WC predicts that BaAuSn [No. 187] has a density of electronic states g(E) within roughly 0.2 eV on either side of the Fermi level of 0.675 states/eV per atom and an average Fermi velocity of 4.268 10⁵ m/s.
DFT-r2SCAN gives corundum-type Mg$_{4}$Ta$_{2}$O$_{9}$ a per-axis u$_{rms}$ of O at T = 0 K of 5.2 pm, a per-axis u$_{rms}$ of O at room temperature of 7.1 pm, a per-axis u$_{rms}$ of Mg at T = 0 K of 5.0 pm, a per-axis u$_{rms}$ of Mg at room temperature of 7.2 pm, a per-axis u$_{rms}$ of Ta at T = 0 K of 2.7 pm and a per-axis u$_{rms}$ of Ta at room temperature of 5.6 pm.
r2SCAN+rVV10 predicts that Sr$_{2}$VS$_{4}$ [No. 34] has a 300 K effective density of valence-band states N$_{V}$ of 4.6e+20 cm⁻³, an energy offset ΔE to the next same-spin valence band of 0.00 eV and a depth of the opposite-spin valence-band top below the VBM of 1.48 eV.
DFT-r2SCAN gives LiPbNpO$_{5}$ [No. 15] a distance between the nearest neptunium and oxygen atoms of 1.88 Å, a distance between the nearest lithium and oxygen atoms of 2.00 Å and a distance between the nearest lead and oxygen atoms of 2.31 Å.